Simulation summary

Compound & Symmetry & Case & Method & Remark & Result \\
\hline
β-Ga$_2$O$_3$ & - & defect pair of a vacancy on the O sublattice and C substituting for O & r2SCAN & the host may rearrange around C_O–v_O(+4); the host may rearrange around C_O(+2) & E$_b$ (C$_{O}^{2+}$ + V$_{O}^{2+}$ → (C$_{O}$-V$_{O}$)$^{4+}$, isolated defects minus complex) -0.45 eV \\
monoclinic ZrO2 & P21/c & Ta on Zr's site next to a vacancy of O & HSE06 & - & E$_b$ (Ta$_{Zr}^{+}$ + V$_{O}^{2+}$ → (Ta$_{Zr}$-V$_{O}$)$^{3+}$, isolated defects minus complex) -0.32 eV; E$_b$ (Ta$_{Zr}^{+}$ + V$_{O}^{+}$ → (Ta$_{Zr}$-V$_{O}$)$^{2+}$, isolated defects minus complex) -0.07 eV; E$_b$ (Ta$_{Zr}^{+}$ + V$_{O}^{0}$ → (Ta$_{Zr}$-V$_{O}$)$^{+}$, isolated defects minus complex) 0.34 eV; E$_b$ (Ta$_{Zr}^{0}$ + V$_{O}^{0}$ → (Ta$_{Zr}$-V$_{O}$)$^{0}$, isolated defects minus complex) 0.55 eV; E$_b$ (Ta$_{Zr}^{0}$ + V$_{O}^{-}$ → (Ta$_{Zr}$-V$_{O}$)$^{-}$, isolated defects minus complex) 0.65 eV \\
monoclinic HfO$_2$ & - & defect pair of Ti substituting for Hf and F substituting for O & PBE0 & - & E$_b$ (F$_{O}^{+}$ + Ti$_{Hf}^{0}$ → (F$_{O}$-Ti$_{Hf}$)$^{+}$, isolated defects minus complex) 0.12 eV; E$_b$ (F$_{O}^{+}$ + Ti$_{Hf}^{-}$ → (F$_{O}$-Ti$_{Hf}$)$^{0}$, isolated defects minus complex) 0.57 eV; E$_b$ (F$_{O}^{+}$ + Ti$_{Hf}^{2-}$ → (F$_{O}$-Ti$_{Hf}$)$^{-}$, isolated defects minus complex) 0.95 eV \\
α-GaN & - & defect pair of In substituting for Ga and Be substituting for Ga & HSE06 & - & E$_b$ (Be$_{Ga}^{0}$ + In$_{Ga}^{0}$ → (Be$_{Ga}$-In$_{Ga}$)$^{0}$, isolated defects minus complex) 0.09 eV; E$_b$ (Be$_{Ga}^{-}$ + In$_{Ga}^{0}$ → (Be$_{Ga}$-In$_{Ga}$)$^{-}$, isolated defects minus complex) 0.07 eV \\
HfZrO4 & Pc & Al on Zr's site next to Ti on Hf's site, an ordered alloy & r2SCAN & the host may rearrange around Al_Zr–Ti_Hf(+1) & E$_b$ (Al$_{Zr}^{0}$ + Ti$_{Hf}^{+}$ → (Al$_{Zr}$-Ti$_{Hf}$)$^{+}$, isolated defects minus complex) 0.19 eV \\
2H-AlN & - & defect pair of O substituting for N and Ge substituting for Al & r2SCAN & - & E$_b$ (Ge$_{Al}^{+}$ + O$_{N}^{+}$ → (Ge$_{Al}$-O$_{N}$)$^{2+}$, isolated defects minus complex) -1.11 eV; E$_b$ (Ge$_{Al}^{-}$ + O$_{N}^{+}$ → (Ge$_{Al}$-O$_{N}$)$^{0}$, isolated defects minus complex) 2.27 eV; E$_b$ (Ge$_{Al}^{-}$ + O$_{N}^{-}$ → (Ge$_{Al}$-O$_{N}$)$^{2-}$, isolated defects minus complex) 1.92 eV \\